DFT results

Ca₂RuIrO₆ [C2/m], neutral vacancy on the ruthenium sublattice, Ru-rich | DFT (r2SCAN) | energy of formation: 2.4 eV
Mg₂PH [R3̄m] | r2SCAN+SOC | spin-orbit-induced spin splitting in the valence band: 0.00 meV | spin-splitting parameter α of the valence band: 0.00 eV Å | conduction band spin-splitting energy: 0.00 meV | conduction band spin splitting parameter α_c: 0.00 eV Å
Hf3Fe4In [R-3m] | MACE-MPA-0 (machine-learned potential) | bulk modulus B_0: 138 GPa
TaTiW4Mo2 [P-4m2] | PET-MAD-S 1.6 (machine-learned potential) | lowest zone-centre optic mode frequency (negative when imaginary): 118.5 cm-1
Mn₂TiSe₄(010) surface [Cm], film 3.5 angstroms in thickness | DFT (r2SCAN) | surface IP: 5.8 eV
BaCaHgBi2 [Cmc21] | hybrid DFT (HSE06) | theoretical band gap: 0.1 eV
thorium nitride iodide [P4/nmm] | rVV10 | V/N: 27 Å³/atom
PtAu₁₅ [P6̄m2] | DFT (r2SCAN) | a: 5.744 Å | unit-cell parameter c: 9.754 Å | volumetric mass density: 18.77 g/cm^3 | ⟨d_NN⟩: 2.863 Å
Pb2PtSn3O12 [P2/c] | hybrid DFT (HSE06) | theoretical band gap: 1.4 eV
LaMg₁₁Ni [C2/m] | DFT (r2SCAN) | electronic DOS at the Fermi energy: 0.51 per eV per atom
Cd₃Te₂S [P3m1] | r2SCAN+rVV10 | energy above hull (E_hull): 45 meV per atom | cohesive energy E_c: 2.57 eV atom⁻¹ | volumetric mass density: 5.54 g/cm^3 | ΔH_f (incl. SOC): -0.556 eV atom⁻¹
MgHgS2 [C2/c] | SCAN+rVV10 | theoretical band gap: 2.4 eV
ScPtAl [Pnma], neutral scandium-on-platinum antisite defect, relative to the pure elements, supercell of 24 atoms | DFT-LDA (remark: doubtful: it includes the strain energy of another functional's geometry) | energy of formation: 3.8 eV
WZ gallium(III) arsenide, selenium replacing arsenic | hybrid DFT (HSE06) | ε(1+/0) − E_v: 1.34 eV | E_c − ε(1+/0): 0.00 eV; vs expt.: GaAs (F-43m): defect level below the conduction band 0.006 eV (for Se, simple donor); GaAs (zincblende, F-43m): defect level below the conduction band 0.0059 eV (for Se, donor)
C₆H₁₁F₆N₂P [P2₁/c], at 2 GPa | rVV10 (remark: doubtful: two programs disagree under rVV10) | conduction-band effective mass: 3.54 m_0
Sr₃GeO₅ [P4/ncc], vacancy on the strontium sublattice, Wyck. 8f, x/a = 0.06, y/b = 0.94, z/c = 0.25 | hybrid DFT (HSE06) | ε(0/1−) − E_v: 0.52 eV | E_c − ε(0/1−): 4.11 eV | ε(1−/2−) − E_v: 1.08 eV | E_c − ε(1−/2−): 3.55 eV
CaLaNiCu(110) surface [Amm2], film 7.1 angstroms in thickness | hybrid DFT (HSE06) | theoretical band gap: 0.0 eV
Nb₃Mn [Fm3̄m] | DFT (r2SCAN) | ε″ (interband, 3 eV): 17 | ε″ (interband, 5 eV): 13
Na4BiPu3S8 [R-3m] | DFT (r2SCAN) | local magnetic moment on Pu: 4.75 Bohr magnetons
P63/mmc C(0001) on P2/c ScTaO4(010) | r2SCAN+rVV10 (remark: this method failed a lab check: work of separation) | work of interfacial separation: 0.346 J/m2
AgGeSbO₅ [C2/c], vacancy on the oxygen sublattice, 4e (0, 0.08, 0.25) | hybrid DFT (HSE06) | ε(0/1−) − E_v: 2.01 eV | E_c − ε(0/1−): 0.09 eV
MgIn₂HfO₆ [R3̄] | r2SCAN0 | V/N: 12 Å³/atom
C₃₀H₂₈N₂O₄S₄ [P1̄] | r2SCAN+rVV10 | average partial charge on carbon by Bader partitioning: 0.17 e | average partial charge on hydrogen by Bader partitioning: 0.04 e | average partial charge on oxygen by Bader partitioning: -1.21 e | average partial charge on nitrogen by Bader partitioning: -1.26 e | average partial charge on sulfur by Bader partitioning: 0.29 e
In0.8125Ga0.1875As0.1875Sb0.8125/In0.25Al0.375Ga0.375Sb on In0.25Al0.375Ga0.375Sb(110) | HSE06+SOC | conduction-band edge of In₀.₂₅Al₀.₃₇₅Ga₀.₃₇₅Sb above that of In₀.₈₁₂₅Ga₀.₁₈₇₅As₀.₁₈₇₅Sb₀.₈₁₂₅: 0.547 eV | valence-band edge of In₀.₈₁₂₅Ga₀.₁₈₇₅As₀.₁₈₇₅Sb₀.₈₁₂₅ above that of In₀.₂₅Al₀.₃₇₅Ga₀.₃₇₅Sb: 0.209 eV | theoretical energy gap of In₀.₂₅Al₀.₃₇₅Ga₀.₃₇₅Sb: 0.866 eV